Computed values

Formula & Space group & Functional & Result \\
\hline
Ba₃MgU₂O₉ & P3̄m1, no. 164 & r²SCAN+U & mean atoms-in-molecules (AIM) charge on Ba 1.59 e; mean atoms-in-molecules (AIM) charge on Mg 1.76 e; mean atoms-in-molecules (AIM) charge on U 2.74 e; mean atoms-in-molecules (AIM) charge on O -1.33 e \\
FeV₁₆O₄₁ & Pmm2, no. 25 & r²SCAN+U+rVV10 & mean atoms-in-molecules (AIM) charge on Fe 1.80 e; mean atoms-in-molecules (AIM) charge on V 2.32 e; mean atoms-in-molecules (AIM) charge on O -0.95 e \\
Y₂Pd₅Pt & Pbam, no. 55 & DFT-r2SCAN & mean atoms-in-molecules (AIM) charge on Y 1.75 e; mean atoms-in-molecules (AIM) charge on Pd -0.52 e; mean atoms-in-molecules (AIM) charge on Pt -0.89 e \\
Tl₂InPaS₄ & P2/m, no. 10 & r²SCAN+rVV10 & mean atoms-in-molecules (AIM) charge on Tl 0.61 e; mean atoms-in-molecules (AIM) charge on In 0.73 e; mean atoms-in-molecules (AIM) charge on Pa 2.26 e; mean atoms-in-molecules (AIM) charge on S -1.05 e \\
GaV₂O₄ & I4₁/amd, no. 141 & r²SCAN+U & mean atoms-in-molecules (AIM) charge on Ga 1.93 e; mean atoms-in-molecules (AIM) charge on V 1.75 e; mean atoms-in-molecules (AIM) charge on O -1.36 e \\
C13H15NO4 & P-1 & r²SCAN+rVV10 & mean atoms-in-molecules (AIM) charge on C 0.31 e; mean atoms-in-molecules (AIM) charge on H 0.06 e; mean atoms-in-molecules (AIM) charge on O -1.07 e; mean atoms-in-molecules (AIM) charge on N -0.66 e \\
Li₆MnFe₃(PO₄)₆ & P1, no. 1 & r²SCAN+U & mean atoms-in-molecules (AIM) charge on Li 0.92 e; mean atoms-in-molecules (AIM) charge on Mn 1.96 e; mean atoms-in-molecules (AIM) charge on Fe 2.06 e; mean atoms-in-molecules (AIM) charge on P 3.88 e; mean atoms-in-molecules (AIM) charge on O -1.54 e \\
Rb₂Li₂US₄ & C2/m, no. 12 & r²SCAN+rVV10 & mean atoms-in-molecules (AIM) charge on Rb 0.81 e; mean atoms-in-molecules (AIM) charge on Li 0.87 e; mean atoms-in-molecules (AIM) charge on U 2.11 e; mean atoms-in-molecules (AIM) charge on S -1.37 e \\
Zr₃Rh₂Pd & P4/mmm, no. 123 & DFT-r2SCAN & mean atoms-in-molecules (AIM) charge on Zr 1.56 e; mean atoms-in-molecules (AIM) charge on Rh -1.61 e; mean atoms-in-molecules (AIM) charge on Pd -1.44 e \\
BaAg₇F₁₂ & Im3̄, no. 204 & DFT-r2SCAN & mean atoms-in-molecules (AIM) charge on Ag 0.99 e; mean atoms-in-molecules (AIM) charge on Ba 1.74 e; mean atoms-in-molecules (AIM) charge on F -0.72 e \\
Sr₃Mg₉Ag₂ & Immm, no. 71 & DFT-r2SCAN & mean atoms-in-molecules (AIM) charge on Sr 1.27 e; mean atoms-in-molecules (AIM) charge on Mg 0.28 e; mean atoms-in-molecules (AIM) charge on Ag -3.17 e \\
MgPdCuSi & F-43m & DFT-r2SCAN & mean atoms-in-molecules (AIM) charge on Mg 1.62 e; mean atoms-in-molecules (AIM) charge on Pd -1.12 e; mean atoms-in-molecules (AIM) charge on Cu -0.30 e; mean atoms-in-molecules (AIM) charge on Si -0.20 e \\